DFT results

r2SCAN run on KCo2As2 (space group I4/mmm) finished: phonon-limited resistivity at 300 K along the most conductive direction (r2SCAN) = 16.50 μΩ·cm, ratio of the largest to the smallest principal resistivity calculated with r2SCAN = 7.12, Ziman resistivity ρ_e-ph at T = 77 K (r²SCAN) = 3.51 μΩ·cm, temperature coefficient of resistivity (TCR) due to electron-phonon scattering at 300 K, calculated with r2SCAN = 0.37 % per K, Drude relaxation time at 300 K (r2SCAN) = 21.2 fs, r2SCAN plasma frequency = 3.16 eV
r2SCAN run on ErMgF5 (space group P2_1/m) finished: E_f = -4.1 eV/atom